Computed values

[DFT (r2SCAN)] monoclinic CrOSe (space group C2/m, #12): electron mass (along b) = 1.0 m_e, electron mass (at 19° from the normal to the bc plane) = 1.2 m_e, electron mass (at 19° from c) = 9.6 m_e
[r²SCAN+U] tetragonal CrGaSbO6 (space group P42nm, #102): electron mass (in the ab plane) = 3.8 m_e
[r²SCAN+U+rVV10] trigonal VUKCl6 (space group P-31c, #163): electron mass (in the ab plane) = 9.2 m_e, electron mass (along c) = 12 m_e
[r²SCAN+rVV10] Au2SbS2 (space group C2/m): electron mass (at 7° from a) = 0.13 m_e, electron mass (at 7° from the normal to the ab plane) = 0.49 m_e, electron mass (along b) = 21 m_e
[r²SCAN+rVV10] orthorhombic AuLaBaTe3 (space group Cmcm, #63): electron mass (along a) = 0.44 m_e, electron mass (along c) = 1.1 m_e, electron mass (along b) = 1.5 m_e
[DFT (r2SCAN)] Cu2HfSe3 (space group C2/m): electron mass (along b) = 0.36 m_e, electron mass (at 15° from [101]) = 1.1 m_e, electron mass (at 29° from c) = 2.9 m_e
[r²SCAN+U] Ba2MnO4 (space group I4/mmm): electron mass (in the ab plane) = 0.29 m_e
[DFT (r2SCAN)] KSbBrF3 (space group P-1): electron mass (at 8° from a) = 0.58 m_e, electron mass (at 14° from the normal to the ac plane) = 0.99 m_e, electron mass (at 13° from the normal to the ab plane) = 1.7 m_e
[r²SCAN+rVV10] KAg2NbSe4 (space group Ama2): electron mass (along a) = 0.82 m_e, electron mass (along c) = 1.7 m_e, electron mass (along b) = 9.4 m_e
[r²SCAN+rVV10] rhombohedral AuRbI2 (space group R-3m, #166): electron mass (in the ab plane) = 0.78 m_e, electron mass (along c) = 0.35 m_e
[DFT (r2SCAN)] tetragonal W2LaNaO8 (space group I-4, #82): electron mass (in the ab plane) = 2.1 m_e, electron mass (along c) = 3.2 m_e
[r²SCAN+rVV10] triclinic C14H14BrN (space group P-1, #2): electron mass (at 4° from a) = 1.7 m_e, electron mass (at 6° from the normal to the ac plane) = 3.7 m_e, electron mass (normal to the ab plane) = 22 m_e
[r²SCAN+rVV10] hexagonal TbCsS2 (space group P63/mmc, #194): electron mass (in the ab plane) = 0.47 m_e, electron mass (along c) = 0.56 m_e
[DFT (r2SCAN)] hexagonal SnAgLa3S7 (space group P63, #173): electron mass (in the ab plane) = 2.4 m_e, electron mass (along c) = 0.77 m_e
[DFT (r2SCAN)] monoclinic RePmCaN4 (space group P21/m, #11): electron mass (along b) = 0.95 m_e, electron mass (at 6° from the normal to the ab plane) = 1.4 m_e, electron mass (at 6° from a) = 2.9 m_e
[r²SCAN+U] triclinic MnP2O7 (space group P-1, #2): electron mass (at 10° from c) = 3.0 m_e, electron mass (at 26° from a) = 12 m_e, electron mass (at 24° from [1−10]) = 14 m_e
[r²SCAN+rVV10] Cs3Hg2Cl7 (space group I4/mmm): electron mass (in the ab plane) = 0.33 m_e, electron mass (along c) = 1.6 m_e
[DFT (r2SCAN)] orthorhombic Al2SiO4F2 (space group Pnma, #62): electron mass (along b) = 0.46 m_e, electron mass (along c) = 0.46 m_e, electron mass (along a) = 0.47 m_e
[DFT (r2SCAN)] Ca4YbO(BO3)3 (space group Cm): electron mass (along c) = 18 m_e
[DFT (r2SCAN)] trigonal ZnBiRbF6 (space group P-31c, #163): electron mass (in the ab plane) = 1.1 m_e, electron mass (along c) = 1.4 m_e
[DFT (r2SCAN)] monoclinic InBiNa2O4 (space group P2/m, #10): electron mass (along a) = 0.41 m_e, electron mass (along b) = 0.42 m_e, electron mass (normal to the ab plane) = 6.0 m_e
[r²SCAN+rVV10] rhombohedral PdRb4O2 (space group R-3m, #166): electron mass (in the ab plane) = 1.1 m_e, electron mass (along c) = 0.77 m_e
[DFT (r2SCAN)] CsPr(CO3)2 (space group P-1): electron mass (at 24° from [111]) = 1.8 m_e, electron mass (at 6° from [1−11]) = 1.9 m_e, electron mass (at 19° from [10−1]) = 2.9 m_e
[r²SCAN+U] monoclinic CrMn15O32 (space group C2/m, #12): electron mass (along a) = 14 m_e, electron mass (along b) = 14 m_e
[DFT (r2SCAN)] monoclinic TlRuS2O8 (space group C2/m, #12): electron mass (at 13° from c) = 31 m_e
[r²SCAN+U] triclinic Ni2V3WP6O24 (space group P1, #1): electron mass (at 8° from b) = 35 m_e
[DFT (r2SCAN)] monoclinic Sr2Sb2O2S3 (space group C2/m, #12): electron mass (along b) = 0.19 m_e, electron mass (at 10° from [101]) = 0.64 m_e, electron mass (at 11° from [10−1]) = 4.1 m_e
[DFT (r2SCAN)] monoclinic HfLi2Rb2S4 (space group C2/m, #12): electron mass (along b) = 0.26 m_e, electron mass (along c) = 0.91 m_e
[r²SCAN+U+rVV10] monoclinic MnAgRbCl4 (space group P21/m, #11): electron mass (at 8° from the normal to the ab plane) = 0.51 m_e, electron mass (across that direction) = 0.46 m_e
[DFT (r2SCAN)] AcSeF (space group P63/mmc): electron mass (in the ab plane) = 0.41 m_e, electron mass (along c) = 0.37 m_e
[r²SCAN+U] tetragonal CoK2RbO4 (space group I-42m, #121): electron mass (in the ab plane) = 32 m_e, electron mass (along c) = 21 m_e
[r²SCAN+rVV10] HgCdSnSe4 (space group I-4): electron mass (in the ab plane) = 0.11 m_e, electron mass (along c) = 0.13 m_e